First-principles data

hexagonal Ti6Ru6AsP5 [No. 189], spin-orbit: if heavy | linear response in r2SCAN | EPC constant λ (r2SCAN, SOC-corrected where applicable) 2.10